{"formula": "mercury indium oxide (HgInO2)", "sg": "P63/mmc, No. 194", "xc": "r2SCAN meta-GGA", "cell volume V [Å³]": 128.0, "number of atoms in the cell": 8}